Computed values

Task: estimate the r2SCAN+rVV10 result for WRuO6 in No. 2 (remark: the magnetic order is undecided).
Answer: net magnetic moment 0.00 μB per formula unit